DFT results

Compound	Symmetry	Functional	Result
FeSi-type RuSi	P213	r2SCAN+rVV10	unit cell volume (8 atoms) 103.5 Å³
CrAl2	P6/mmm	r²SCAN	unit cell volume (Z = 1) 40.53 Å³
anatase-type zirconium oxide	-	GGA-PBE	unit cell volume (12 atoms) 174.9 Å³; volume per atom 14.57 Å³
hexagonal Ga2Co4TaSc	P-6m2, hexagonal	MACE-MPA-0 (machine-learned potential)	unit cell volume 112.1 Å³; number of atoms in the cell 8
tetragonal GaNb2Ta	P42/mmc, tetragonal	r²SCAN	unit cell volume (8 atoms) 137.5 Å³
cubic V3NbC4	Pm-3m, cubic	LDA	unit cell volume (Z = 1) 73.71 Å³; volume per atom 9.213 Å³
orthorhombic ordered Sn0.25Ge0.75S0.5Se0.5	Imm2, orthorhombic	MACE-MPA-0 (machine-learned potential)	unit cell volume (16 atoms) 407.2 Å³
cubic NaMoCs2F6	Fm-3m, cubic	GGA-PBE	unit cell volume (Z = 4) 728.8 Å³
orthorhombic CoAsO4	Cmcm, orthorhombic	r2SCAN+U	unit cell volume 274.3 Å³; number of formula units Z 4
tetragonal Sn2Mo	I4/mcm, tetragonal	LDA	unit cell volume 238.6 Å³; number of atoms in the cell 12
Ni3Sn	P63/mmc	PET-OMat-S (machine-learned potential)	unit cell volume (Z = 2) 103.2 Å³; volume per atom 12.90 Å³
rhombohedral NbZrHf2O8	R3m, rhombohedral	GGA-PBE	unit cell volume (hexagonal axes) 393.2 Å³; number of formula units Z 3
monoclinic NbTaK2O6	Pm, monoclinic	PET-MAD-S 1.6 (machine-learned potential)	unit cell volume 129.3 Å³; number of formula units Z 1
Ba2CdReO6	Fm-3m	r²SCAN	unit cell volume 584.9 Å³; number of formula units Z 4
trigonal Pd2ZrO6	P-31m, trigonal	GGA-PBEsol	unit cell volume (9 atoms) 101.2 Å³
orthorhombic CuBa	Cmcm, orthorhombic	GGA-PBEsol	unit cell volume (Z = 4) 249.6 Å³